{"compound": "CaY", "space_group": "P3m1", "method": "DFT-r2SCAN", "states at the Fermi level per eV per atom of its element (Ca 3d)": 0.34, "states at the Fermi level per eV per atom of its element (Y 4d)": 0.65}
{"compound": "Ti4SnC2Sb", "space_group": "P-6m2", "method": "DFT-r2SCAN", "states at the Fermi level per eV per atom of its element (Ti 3d)": 0.80, "states at the Fermi level per eV per atom of its element (Sn 5s)": 0.030, "states at the Fermi level per eV per atom of its element (Sn 5p)": 0.22, "states at the Fermi level per eV per atom of its element (C 2p)": 0.058, "states at the Fermi level per eV per atom of its element (Sb 5s)": 0.023, "states at the Fermi level per eV per atom of its element (Sb 5p)": 0.41}
{"compound": "AcFePH", "space_group": "P4/nmm", "method": "DFT-r2SCAN", "states at the Fermi level per eV per atom of its element (Ac 6d)": 0.13, "states at the Fermi level per eV per atom of its element (Ac 5f)": 0.017, "states at the Fermi level per eV per atom of its element (Fe 3d)": 0.17, "states at the Fermi level per eV per atom of its element (P 3p)": 0.064, "states at the Fermi level per eV per atom of its element (H 1s)": 0.002}
{"compound": "Sr2Pd5Ag5", "space_group": "Pmmm", "method": "DFT-r2SCAN", "states at the Fermi level per eV per atom of its element (Sr 4d)": 0.15, "states at the Fermi level per eV per atom of its element (Pd 4d)": 0.23, "states at the Fermi level per eV per atom of its element (Ag 4d)": 0.030}